r2SCAN predicts that tetragonal Cu₈YZn₄ (I4/mmm, no. 139) has an ε2^inter(3 eV) of 8.7 and an ε2^inter(5 eV) of 5.7.
r2SCAN gives orthorhombic ordered Mg₁.₅Zn₁.₅In₄ (Immm, no. 71) an ε2^inter(0.5 eV) of 155, an ε2^inter(0.75 eV) of 105, an ε2^inter(1 eV) of 68, an ε2^inter(1.25 eV) of 42, an ε2^inter(1.5 eV) of 29 and an ε2^inter(2 eV) of 20.
r2SCAN gives orthorhombic GaRhRuY₂ (Imm2, no. 44) an ε2^inter(0.5 eV) of 42, an ε2^inter(0.75 eV) of 47, an ε2^inter(1 eV) of 33, an ε2^inter(1.25 eV) of 22, an ε2^inter(1.5 eV) of 21 and an ε2^inter(2 eV) of 15.
r2SCAN predicts that hexagonal GaMnNi (P6₃/mmc, no. 194) has an ε2^inter(3 eV) of 10 and an ε2^inter(5 eV) of 8.6.
r2SCAN gives monoclinic N₆NbTi₅ (C2/m, no. 12) an ε2^inter(0.5 eV) of 88, an ε2^inter(0.75 eV) of 31, an ε2^inter(1 eV) of 14, an ε2^inter(1.25 eV) of 8.0, an ε2^inter(1.5 eV) of 5.1 and an ε2^inter(2 eV) of 2.5.
r2SCAN gives filled beta-Mn-type Mo₃NRh₂ an ε2^inter(0.5 eV) of 116, an ε2^inter(0.75 eV) of 90, an ε2^inter(1 eV) of 67, an ε2^inter(1.25 eV) of 51, an ε2^inter(1.5 eV) of 55 and an ε2^inter(2 eV) of 47.
r2SCAN gives tetragonal Ni₅Rh₄ (I4/mmm, no. 139) an ε2^inter(0.5 eV) of 133, an ε2^inter(0.75 eV) of 73, an ε2^inter(1 eV) of 55, an ε2^inter(1.25 eV) of 50, an ε2^inter(1.5 eV) of 38 and an ε2^inter(2 eV) of 29.
r2SCAN predicts that tetragonal Co₅TaV₂ (I4/mmm, no. 139) has an ε2^inter(0.5 eV) of 47, an ε2^inter(0.75 eV) of 30, an ε2^inter(1 eV) of 30, an ε2^inter(1.25 eV) of 25, an ε2^inter(1.5 eV) of 26 and an ε2^inter(2 eV) of 29.
r2SCAN gives Mg2CuGa (P21/m) an ε2^inter(3 eV) of 12 and an ε2^inter(5 eV) of 3.2.
r2SCAN gives monoclinic AgCa₃Cu (P2₁/m, no. 11) an ε2^inter(3 eV) of 3.1 and an ε2^inter(5 eV) of 2.7.
r2SCAN predicts that cubic AlMnRhRu (F-43m, no. 216) has an ε2^inter(3 eV) of 19 and an ε2^inter(5 eV) of 7.3.
r2SCAN+rVV10 gives cubic Sb₃TeY₄ (Pm-3m, no. 221) an ε2^inter(3 eV) of 11 and an ε2^inter(5 eV) of 9.7.
r2SCAN predicts that tetragonal AlNi₈ (I4/mmm, no. 139) has an ε2^inter(0.5 eV) of 86, an ε2^inter(0.75 eV) of 45, an ε2^inter(1 eV) of 38, an ε2^inter(1.25 eV) of 35, an ε2^inter(1.5 eV) of 27 and an ε2^inter(2 eV) of 21.
r2SCAN gives LaPd5Al2 (Immm) an ε2^inter(0.5 eV) of 45, an ε2^inter(0.75 eV) of 37, an ε2^inter(1 eV) of 32, an ε2^inter(1.25 eV) of 28, an ε2^inter(1.5 eV) of 23 and an ε2^inter(2 eV) of 21.
r2SCAN+rVV10 gives hexagonal As₃Au₃La₂ (P6₃/mcm, no. 193) an ε2^inter(0.5 eV) of 13, an ε2^inter(0.75 eV) of 9.1, an ε2^inter(1 eV) of 8.7, an ε2^inter(1.25 eV) of 14, an ε2^inter(1.5 eV) of 14 and an ε2^inter(2 eV) of 23.
r2SCAN predicts that tetragonal GaPd₃Sr₂Zn₄ (P-4m2, no. 115) has an ε2^inter(3 eV) of 6.0 and an ε2^inter(5 eV) of 3.9.